Formula	Space group	Method	Result
orthorhombic Rh3Sn4Sr2	Fmmm, orthorhombic	DFT-r2SCAN	Im ε_inter at ħω = 3 eV 10; Im ε_inter at ħω = 5 eV 5.7
MnFeB2	Pmn21	DFT-r2SCAN	Im ε_inter at ħω = 3 eV 13; Im ε_inter at ħω = 5 eV 9.8
tetragonal CoIr4Sc5	P4/mmm, tetragonal	DFT-r2SCAN	Im ε_inter at ħω = 0.5 eV 55; Im ε_inter at ħω = 0.75 eV 55; Im ε_inter at ħω = 1 eV 60; Im ε_inter at ħω = 1.25 eV 39; Im ε_inter at ħω = 1.5 eV 30; Im ε_inter at ħω = 2 eV 13
Sn6Te3Se2S	C2/m	r2SCAN+rVV10	Im ε_inter at ħω = 0.5 eV 12; Im ε_inter at ħω = 0.75 eV 17; Im ε_inter at ħω = 1 eV 29; Im ε_inter at ħω = 1.25 eV 36; Im ε_inter at ħω = 1.5 eV 49; Im ε_inter at ħω = 2 eV 55
K3La2ThS6	C2/m	r2SCAN+rVV10	Im ε_inter at ħω = 3 eV 0.11; Im ε_inter at ħω = 5 eV 5.8
orthorhombic Ir2Mo	Cmcm, orthorhombic	DFT-r2SCAN	Im ε_inter at ħω = 3 eV 33; Im ε_inter at ħω = 5 eV 14
tetragonal GaO4Pt	I41md, tetragonal	DFT-r2SCAN	Im ε_inter at ħω = 0.5 eV 31; Im ε_inter at ħω = 0.75 eV 13; Im ε_inter at ħω = 1 eV 5.6; Im ε_inter at ħω = 1.25 eV 8.7; Im ε_inter at ħω = 1.5 eV 4.8; Im ε_inter at ħω = 2 eV 1.8
hexagonal Ge2La3RhSn3	P-62m, hexagonal	DFT-r2SCAN	Im ε_inter at ħω = 3 eV 17; Im ε_inter at ħω = 5 eV 7.9